Calculated properties

Crystal	Space group	Functional	Result
TiW₂NbCo₈	P3m1	SevenNet-l3i5 (machine-learned potential)	unit cell volume (Z = 1) 147.0 Å³
Tl₂PdF₆	P-3m1	DFT-r2SCAN	unit cell volume (Z = 1) 143.2 Å³
LiGaGe	F-43m	r2SCAN+D3(BJ)	unit cell volume (Z = 4) 208.4 Å³
A15 Nb₃Ir	-	PBE0	volume of the unit cell (Z = 2) 135.2 Å³